First-principles data

Formula  Symmetry  Method  Result
TiAgAu  Pnma  DFT-r2SCAN  unit cell volume 202.3 Å³; number of formula units Z 4
Hf3TaCN3  P4/mmm, no. 123  r2SCAN+D3(BJ)-ATM+SOC  volume of the conventional unit cell (8 atoms) 91.34 Å³
ZnInAlSeTe3  P1, no. 1  DFT-HSE06  cell volume 216.7 Å³; number of atoms in the cell 7; volume per atom 30.95 Å³
TiSi3O8  C2/m, no. 12  DFT-PBEsol  conventional cell volume (24 atoms) 203.3 Å³
Al4As3P  P-43m, no. 215  DFT-PBE  volume of the unit cell (8 atoms) 183.1 Å³
ThRhBi  F-43m, no. 216  DFT-PBE  conventional cell volume 316.9 Å³; number of formula units Z 4
Cs2PoF6  Fm-3m, no. 225  DFT-r2SCAN  cell volume V 826.2 Å³; number of formula units Z 4
klockmannite CuSe  -  rev-vdW-DF2  conventional cell volume (Z = 6) 242.5 Å³; volume per atom 20.21 Å³